DFT results

Compound  Symmetry  Theory  Remark  ΔE_mix vs. F222 AgIn2NiBi2 and F222 AgIn2NiSb2 [meV per atom]
Ag2In4Ni2BiSb3  C2  BEEF-vdW  doubtful: the cell and its end members may not have kept one structure  -6.325